Simulation summary

NbS$_2$ (P$\bar{3}$m1, #164); GFN1-xTB (tight binding); cell volume V (3 atoms): 45.97 Å³
K$_2$Mn$_5$F$_{12}$ (R$\bar{3}$, #148); r2SCAN+U; unit cell volume (hexagonal axes): 769.5 Å³; number of formula units Z: 3
Sc$_2$Ni$_2$Sn (P4/mbm, #127); PET-MAD-S 1.6 (machine-learned potential); cell volume: 168.2 Å³; number of atoms in the cell: 10
CuPdTe2 (R3m); optB86b-vdW; unit cell volume (hexagonal axes, Z = 3): 283.1 Å³
arsenopyrite-type FeAsSe; PBEsol+U; unit cell volume (Z = 4): 183.0 Å³
Ga2Al3P3Bi2 (Imm2); r²SCAN; unit cell volume (20 atoms): 488.6 Å³
CsScCl$_3$ (P6$_3$/mmc, #194); r2SCAN+U; cell volume V (10 atoms): 289.7 Å³; volume per atom: 28.97 Å³
V$_3$Pb$_4$O$_{13}$Se (R3m, #160); PBE+U; conventional cell volume (hexagonal axes, Z = 3): 815.8 Å³
EuIF (Pnma, #62); r2SCAN+rVV10; unit cell volume (Z = 4): 317.3 Å³; volume per atom: 26.44 Å³
InB$_2$N$_3$ (Cm, #8); PET-OMAD-S (machine-learned potential); volume of the unit cell (Z = 2): 127.8 Å³
MnFeNi$_2$ (I$\bar{4}$m2, #119); MEAM (force field); conventional cell volume (8 atoms): 92.75 Å³; volume per atom: 11.59 Å³
La$_5$RhSn$_2$ (Pbam, #55); r²SCAN; cell volume (16 atoms): 514.7 Å³
ordered RhCd$_{0.5}$Hg$_{1.5}$ (Cmmm, #65); LDA; unit-cell volume: 205.9 Å³; number of atoms in the cell: 12
ordered W$_{0.5}$Mo$_{0.5}$Te$_{0.75}$S$_{0.75}$Se$_{0.5}$ (Pm, #6); rVV10 (remark: doubtful: it relaxed to a cell whose proportions differ from the given one's by over 8%); unit cell volume: 267.8 Å³; number of atoms in the cell: 12
ZnP2O6 (P1); r²SCAN; unit-cell volume (Z = 1): 140.8 Å³
Ge$_5$Sn (I$\bar{4}$m2, #119); GGA-PBEsol; unit cell volume (Z = 2): 296.7 Å³
NaMn3O6 (Cmcm); r²SCAN; volume of the unit cell (40 atoms): 488.4 Å³
Y3PdCd2 (P4/mmm); mBEEF; conventional cell volume (6 atoms): 147.3 Å³
Cd$_3$HgS$_3$Se (P3m1, #156); GGA-PBE; cell volume: 217.9 Å³; number of formula units Z: 1
In$_2$ZrS$_4$Cl$_2$ (C2/m, #12); r2SCAN+rVV10; cell volume (18 atoms): 429.8 Å³
AlPd$_3$ (Pm$\bar{3}$m, #221); GGA-PBEsol; volume of the unit cell: 57.03 Å³; number of atoms in the cell: 4
La$_2$MnGaO$_6$ (P2$_1$/c, #14); GGA-PBE; unit-cell volume (Z = 2): 248.2 Å³
Sc$_3$InBN$_5$ (I4mm, #107); PET-OMAD-S (machine-learned potential); volume of the conventional unit cell: 218.2 Å³; number of formula units Z: 2
Ba$_2$YSc$_3$O$_8$ (P4/mmm, #123); GGA-PBE; volume of the conventional unit cell (14 atoms): 203.6 Å³
Ti$_2$RuNi$_2$Al$_5$ (P4/mmm, #123); r²SCAN; volume of the unit cell (Z = 1): 138.7 Å³
Ag2AuTe5 (C2/m); r2SCAN+rVV10; conventional cell volume: 423.8 Å³; number of formula units Z: 2
TiBr$_2$Cl$_2$ (C2, #5); r2SCAN+D3(BJ); volume of the conventional unit cell: 540.5 Å³; number of formula units Z: 4
Sc$_5$HfN$_6$ (C2/m, #12); PET-OMat-S (machine-learned potential); unit-cell volume: 276.7 Å³; number of formula units Z: 2
LiRu2As (Fm-3m); r²SCAN; unit cell volume (Z = 4): 200.2 Å³
paramelaconite (Cu$_4$O$_3$); RPBE; cell volume V (Z = 4): 359.2 Å³
MgZnSiO$_4$ (Imma, #74); GGA-PBEsol; cell volume V: 276.1 Å³; number of atoms in the cell: 28; volume per atom: 9.862 Å³
Zn4SeSTe2 (Fmm2); HSE; unit cell volume: 802.3 Å³; number of atoms in the cell: 32